Computed values

* Ga2InN3 (space group I-4m2): optB88-vdW unit-cell volume (12 atoms) 159.5 Å³
* hawleyite (CdS): DFT-PBEsol unit cell volume 196.8 Å³, number of formula units Z 4, volume per atom 24.60 Å³
* ScAg3 (space group Pmmn): DFT-r2SCAN cell volume (8 atoms) 144.7 Å³
* Pb3F4Br2 (space group P-3m1): DFT (LDA) volume of the conventional unit cell 190.9 Å³, number of formula units Z 1, volume per atom 21.21 Å³
* wurtzite GaN: DFT-PBEsol unit-cell volume 45.48 Å³, number of atoms in the cell 4
* LaThI (space group P63mc): r²SCAN+rVV10 cell volume V (Z = 2) 209.6 Å³
* MgCd3SeSTe2 (space group Cm): DFT-HSE06 cell volume V 485.6 Å³, number of atoms in the cell 16
* Nb2Cr3Mo (space group R-3m): r²SCAN+rVV10 conventional cell volume (hexagonal axes) 261.4 Å³, number of formula units Z 3, volume per atom 14.52 Å³
* KBaNi4P4 (space group Cmmm): DFT-r2SCAN unit cell volume (20 atoms) 365.4 Å³, volume per atom 18.27 Å³
* TlSe3Cl (space group R3m): DFT-PBEsol unit cell volume (hexagonal axes) 449.1 Å³, number of atoms in the cell 15
* Ce2O2S (space group P-3m1): SevenNet-l3i5 (machine-learned potential) unit cell volume 92.06 Å³, number of atoms in the cell 5
* Ga2PN (space group P4/mmm): DFT (LDA) unit cell volume (4 atoms) 52.21 Å³, volume per atom 13.05 Å³
* GaSe (space group Fm-3m): DFT-r2SCAN unit-cell volume 163.7 Å³, number of atoms in the cell 8
* Pd3Co3GeSi2 (space group P-6): DFT-PBEsol unit cell volume (9 atoms) 113.5 Å³
* CsAsS2 (space group C2/c): r²SCAN+rVV10 volume of the conventional unit cell (Z = 4) 539.7 Å³
* α-VIr (space group Cmmm): DFT-PBE unit cell volume (Z = 4) 110.5 Å³, volume per atom 13.81 Å³